SrCo₂Si₂ [Cmcm] was studied in r2SCAN meta-GGA, where its volume per atom equals 18.3 Å³ per atom.

Within r2SCAN+rVV10, Rb₄Pu₃SbTe₈ [R3̄m] is found to have a net magnetic moment μ of 0.94 μB/atom.

Within r2SCAN meta-GGA, Ag4CdSn [Amm2] is found to have a ρ_calc of 9.71 g/cm^3, an energy above the convex hull of competing phases of 38 meV atom⁻¹, a cohesion energy of 2.63 eV atom⁻¹ and an electronic DOS g(E_F) of 0.29 per eV per atom.

La₂Pd₃Zn₄Sn [P4̄m2] was studied in r2SCAN meta-GGA, where its theoretical E_g (with SOC) equals 0.00 eV.

Within r2SCAN meta-GGA, SrP₃ [C2/m] is found to have a PDOS(E_F) of strontium 4d orbitals per eV per atom of Sr of 0.002 and a PDOS(E_F) of phosphorus 3p orbitals per eV per atom of P of 0.006.

Within r2SCAN+rVV10, the Pr₂USe₅(110) surface [Pnma] (top layer Se, then Se, Se, Se and 2 Pr, from the bulk band edges) (remark: 4f levels left out) is found to have a VBM depth below vacuum of 4.93 eV.

Within r2SCAN meta-GGA, C15 ScIr₂ is found to have an absorptive part of the interband relative permittivity at 0.5 eV of 79, an absorptive part of the interband relative permittivity at 0.75 eV of 81, an absorptive part of the interband relative permittivity at 1 eV of 66, an absorptive part of the interband relative permittivity at 1.25 eV of 49, an absorptive part of the interband relative permittivity at 1.5 eV of 41 and an absorptive part of the interband relative permittivity at 2 eV of 54.

The (010) surface of fergusonite LuNbO4 [C2/c] was studied in r2SCAN meta-GGA, where its VBM depth below vacuum equals 7.90 eV.

Within r2SCAN meta-GGA, AcZnGeH [P3m1] is found to have a hole effective mass m_h* in the (001) plane of 0.14 m₀ and a hole mass parallel to the c-axis of 0.63 m₀.

Within GGA-PBEsol, Sc₂AsS [P6₃/mmc] is found to have a bulk resistivity at room temperature of 22.7 uOhm cm.

Within r2SCAN meta-GGA, Ta₂Ni₃Pt₄ [C2/m] is found to have a PDOS(E_F) of tantalum 5d orbitals per eV per atom of Ta of 0.58, a PDOS(E_F) of nickel 3d orbitals per eV per atom of Ni of 0.71 and a PDOS(E_F) of platinum 5d orbitals per eV per atom of Pt of 0.32.

Within r2SCAN+U, CuMn₇(PO₄)₁₂ [P1] is found to have a saturation magnetization of 0.060 T and a DOS spin polarization at E_F of 79 %.